| Crystal | Space group | Case | Theory | Remark | Result |
|---|---|---|---|---|---|
| monoclinic gallium sesquioxide | - | C(O)-C(O) complex | DFT-r2SCAN | C_O–C_O(+4) may not be converged; the host may rearrange around C_O–C_O(+4) | metastable ε(+4/+5) − E_v -0.48 eV; metastable ε(+3/+4) − E_v 1.18 eV |
| LaMgGaTe4 | Pnma | - | r2SCAN+rVV10 | - | modulus of rigidity 11 GPa; elastic modulus (E) 31 GPa |
| ThReI | R-3m | - | r2SCAN+rVV10 | - | D(E_F) with spin-orbit interaction 0.48 per eV per atom |
| Ac1 Mn2 O8 Pa1 | I4̄ | - | r2SCAN+U | - | θ_CW -0.081 K |
| As1 Ge3 La1 Rh6 | P6̄m2 | - | DFT-HSE06 | - | computed electronic band gap 0.00 eV |
| TiCoGe2Si2 | R3m | - | PBEsol+DMFT | - | highest long-lived on-site d-electron moment in the paramagnetic (PM) phase 0.102 μ_B; largest instantaneous d-shell magnetic moment 1.638 μ_B; quasiparticle mass enhancement factor m*/m_b 1.140 |
| Hg1 In2 S3 Te1 | P1 | - | r2SCAN+rVV10 | - | electron effective mass for density of states calculations 0.16 m_0; effective density of states at the conduction band edge at 300 K 1.6e+18 per cm³; spacing of the two lowest CBs 1.74 eV; hole mass 0.54 m_0; hole density-of-states effective mass 0.95 m_0; effective density of states in the valence band at 300 K 2.3e+19 per cm³ |
| La2 Mg1 Pd4 Sb3 | P4̄m2 | - | DFT-r2SCAN | - | unscreened intraband plasma energy 3.58 eV; lowest unscreened intraband plasma energy over electric-field directions 2.89 eV; lowest plasmon energy 12.57 eV; solar-weighted absorptance of an optically thick sample 49 %; T_vis of a 10 nm film 33 %; energy width ΔE of the hyperbolic window 0.00 eV |
| K2V3O8 | P4bm | - | DFT-HSE06 | - | average volume per atom 16.4 Å³ per atom |
| Cs1 Mn1 Se2 | I4̄m2 | - | PET-OMat-S (machine-learned potential) | - | lowest optical phonon frequency at Γ (imaginary shown as negative) 55.80 cm⁻¹ |
| Ag1 Au4 Sn3 | Pmm2 | uniaxially strained by -2% along [001] | DFT-r2SCAN | - | maximum first-shell bond length around silver 2.833 Å; average transverse strain 0.859 % |
| CoCl₂·4H₂O | P2₁/c | - | r2SCAN+U+rVV10 shifted to the HSE06 gap | - | refractive index n at 18° from [100] (λ = 589 nm) 1.63; refractive index along the b axis at 589 nm 1.64; refractive index n for 589 nm light polarised at 38° to the c axis 1.68 |